First-principles data

rhombohedral Ba₁₂PdAu₆ [#148] by r²SCAN => plasma energy in r2SCAN 1.54 eV, resistivity at 300 K of a square wire 8 nm wide in r2SCAN 198.7 μΩ cm, phonon-limited resistivity at 77 K by Ziman's formula in r2SCAN 44.32 μΩ cm, Drude lifetime of the electrons at 300 K 11.1 fs, rise of the phonon-limited resistivity with temperature at 300 K in r2SCAN 0.337 % per K, ratio of the highest to the lowest resistivity by direction in r2SCAN 1.39